First-principles data

Crystal & Symmetry & Method & Remark & Result \\
\hline
sarcopside-type Ni3O8P2 & P2_1/c & HSE06 & without scattering by spins & a-axis lattice thermal conductivity at 300 K (BTE, HSE06) 5.91 W/m·K; HSE06 phonon thermal conductivity in the b direction at 300 K from Boltzmann transport theory 8.61 W/m·K; c-axis lattice thermal conductivity at 300 K from the Boltzmann transport equation with HSE06 6.69 W/m·K; average isotopically pure lattice thermal conductivity at 300 K (BTE, HSE06) 7.12 W/m·K; highest principal lattice thermal conductivity at 300 K from the Peierls–Boltzmann equation with the HSE06 hybrid functional 8.61 W/m·K \\
OTe3Zn4 & P-43m & HSE06 & - & a-axis lattice thermal conductivity at 300 K (BTE, HSE06) 3.06 W/m·K; HSE06 phonon thermal conductivity in the b direction at 300 K from Boltzmann transport theory 3.06 W/m·K; c-axis lattice thermal conductivity at 300 K from the Boltzmann transport equation with HSE06 3.06 W/m·K; phonon MFP at 50% of cumulative κ_L at 300 K from the HSE06 Boltzmann transport equation 29.0 nm; average isotopically pure lattice thermal conductivity at 300 K (BTE, HSE06) 3.11 W/m·K; fraction of the scattering of heat-carrying phonons arising from four-phonon (4ph) processes in an HSE06 Boltzmann transport calculation at 300 K 17.9 % \\
Ni2SiO4 & Fd-3m & HSE06 & without scattering by spins & a-axis lattice thermal conductivity at 300 K (BTE, HSE06) 26.12 W/m·K; HSE06 phonon thermal conductivity in the b direction at 300 K from Boltzmann transport theory 26.12 W/m·K; c-axis lattice thermal conductivity at 300 K from the Boltzmann transport equation with HSE06 26.12 W/m·K; average isotopically pure lattice thermal conductivity at 300 K (BTE, HSE06) 26.76 W/m·K; largest principal value of the lattice thermal conductivity tensor at 300 K (HSE06) 26.12 W/m·K \\
GeN3P & P2_1 & HSE06 & - & a-axis lattice thermal conductivity at 300 K (BTE, HSE06) 56.75 W/m·K; HSE06 phonon thermal conductivity in the b direction at 300 K from Boltzmann transport theory 65.77 W/m·K; c-axis lattice thermal conductivity at 300 K from the Boltzmann transport equation with HSE06 52.85 W/m·K; phonon MFP at 50% of cumulative κ_L at 300 K from the HSE06 Boltzmann transport equation 390.7 nm; average isotopically pure lattice thermal conductivity at 300 K (BTE, HSE06) 60.87 W/m·K; fraction of the scattering of heat-carrying phonons arising from four-phonon (4ph) processes in an HSE06 Boltzmann transport calculation at 300 K 3.2 % \\
O3SrZn2 & Immm & HSE06 & - & a-axis lattice thermal conductivity at 300 K (BTE, HSE06) 4.04 W/m·K; HSE06 phonon thermal conductivity in the b direction at 300 K from Boltzmann transport theory 4.31 W/m·K; c-axis lattice thermal conductivity at 300 K from the Boltzmann transport equation with HSE06 3.64 W/m·K; phonon MFP at 50% of cumulative κ_L at 300 K from the HSE06 Boltzmann transport equation 12.2 nm; average isotopically pure lattice thermal conductivity at 300 K (BTE, HSE06) 4.02 W/m·K; fraction of the scattering of heat-carrying phonons arising from four-phonon (4ph) processes in an HSE06 Boltzmann transport calculation at 300 K 12.8 % \\